DFT results

Rb2NbOCl5 (Pc) by r²SCAN => magnetic moment 0.00 μB/formula unit